First-principles data

SrGa₇P (I4mm, tetragonal) was studied in GGA-PBEsol, where its E_form equals -0.21 eV per atom.

Within MACE-MPA-0 (machine-learned potential), TaMo2 (I4/mmm) is found to have an E_form of -0.16 eV per atom.

BaSrEr₂Se₃S₂ (Cmc2₁, orthorhombic) was studied in GGA-PBE, where its E_form equals -2.04 eV per atom.

Within r²SCAN, BeAl₂C₂ (Pnma, orthorhombic) is found to have an E_form of -0.21 eV per atom.

Cs₂EuAlO₄ (I4̄, tetragonal) was studied in r²SCAN, where its E_form equals -2.52 eV per atom.

Within r2SCAN+rVV10, KCdSb (P6₃/mmc, hexagonal) is found to have an E_form of -0.49 eV per atom.

RbLi₂LaF₆ (P4/mmm, tetragonal) was studied in r²SCAN, where its E_form equals -3.63 eV per atom.

Within GGA-PBEsol, LiDyS2 (R-3m) is found to have an E_form of -1.90 eV per atom.

Within SCAN, rocksalt AgCl is found to have an E_form of -0.59 eV per atom. When it is measured, the formation enthalpy is -127 kJ/mol, or -0.6581 eV/atom (cubic, 298 K).

Within r²SCAN, AlBO₃ (C2/c, monoclinic) is found to have an E_form of -2.91 eV per atom.

Within r2SCAN+rVV10, CoS (P4/nmm) (remark: doubtful: it includes the strain energy of another functional's geometry) is found to have an E_form of -0.43 eV per atom. Experimentally, CoS (P63/mmc) has a formation enthalpy of -80.8 kJ/mol (298 K).

Within GGA-PBEsol, Mg₃ZnTe₄ (P4̄3m, cubic) is found to have an E_form of -0.70 eV per atom.

Within r²SCAN, ZnMnTaVO₆ (R3, rhombohedral) is found to have an E_form of -2.44 eV per atom.

Within r²SCAN, ThRuTe (F4̄3m, cubic) is found to have an E_form of -0.84 eV per atom.

Within r²SCAN, Fe2B7 (C2/m) is found to have an E_form of -0.10 eV per atom.

TlAgAlF₅ (Amm2, orthorhombic) was studied in r²SCAN, where its E_form equals -2.63 eV per atom.

Within r2SCAN+rVV10, CuGa (R3̄m, rhombohedral) is found to have an E_form of 0.00 eV per atom.

NbN (P63mc) was studied in revPBE (remark: doubtful: it includes the strain energy of another functional's geometry), where its E_form equals -0.64 eV per atom. As measured, NbN (hexagonal) has a formation enthalpy of -55.9 kcal/mol, or -1.21 eV/atom (298 K).

Li₄AgB₄ (P3̄m1, trigonal) was studied in r²SCAN, where its E_form equals -0.18 eV per atom.

Within GGA-PBE, CaCO₃ (P2₁2₁2₁, orthorhombic) is found to have an E_form of -2.26 eV per atom. Measurements on CaCO3 (R-3c) find a formation enthalpy of -1206.9 kJ/mol (298 K).

Within r²SCAN, IrIn3 (P42/mnm) is found to have an E_form of -0.27 eV per atom.

VTcOF5 (P2/c) was studied in r2SCAN+U, where its E_form equals -2.64 eV per atom.

Within r²SCAN, La₂YGe₆ (Cmmm, orthorhombic) is found to have an E_form of -0.67 eV per atom.

RuPo₂ (P31m, trigonal) was studied in r2SCAN+rVV10, where its E_form equals -0.04 eV per atom.